We ran AMSET in r²SCAN with spin-orbit coupling on spinel CdAl2O4 (temperature: 600, carriers: holes, doping: 19) and found that its Seebeck coefficient with 10¹⁹ holes per cm³ at 600 K by AMSET is 567 μV/K.